crystal & space group & system & measured & method & remark & result \\
\hline
tetragonal PbSe5Sr4 & I4/m, No. 87 & neutral Pb-on-Sr antisite defect, calculated in a cell of 30 atoms & - & HSE06 & - & mean outward relaxation of the nearest neighbours around the defect -0.004 Å; maximum host-atom displacement 0.020 Å \\
monoclinic Gd2O5Ti & P21/c, No. 14 & - & - & r2SCAN shifted to the HSE06 gap & - & optical absorption edge at 1 μm⁻¹ (direct transitions only) 5.72 eV; calculated absorption onset energy minus bandgap 0.19 eV; optical absorption edge at 10 μm⁻¹ (direct transitions only) 6.03 eV; α_dir(589 nm) 0.00 per μm; ideal PCE at 0.5 μm absorber thickness (direct transitions only) 0.0 % \\
orthorhombic Ga3TiW2 & Cmmm, No. 65 & - & - & r2SCAN & doubtful & Hill shear modulus 47.31 GPa; Hill-averaged Young's modulus 130.2 GPa; ν (Hill average) 0.376; polycrystalline longitudinal elastic wave velocity v_l 4.579 km s⁻¹; transverse wave speed c_T in a polycrystalline solid 2.044 km s⁻¹; Θ_D (elastic) 276.7 K \\
Cd4ZnSTe4 & R3m & - & - & PET-MAD-S 1.6 (machine-learned potential) & - & bulk modulus B 42 GPa \\
6H-zinc sulfide & - & - & ZnS (ZnS type): static permittivity 8.3 & PBEsol & - & low-frequency dielectric constant 8.9 \\
rhombohedral SSc2Te & R3m, No. 160 & - & - & r2SCAN & - & 3p-projected electron count per S site in the occupied bands 4.7; occupied S 3p band center relative to the Fermi level -5.83 eV \\
orthorhombic C2Hf3 & Fddd, No. 70 & - & - & r2SCAN & - & net magnetic moment μ 0.00 μB/atom \\
orthorhombic Ba2Bi2Zn & Ibam, No. 72 & at T = 300 K & - & r2SCAN+rVV10 & - & a-axis phonon thermal conductivity κ_ph 1.4 W m-1 K-1; lattice thermal conductivity along the b axis 1.1 W m-1 K-1; LTC along the c-axis 1.6 W m-1 K-1 \\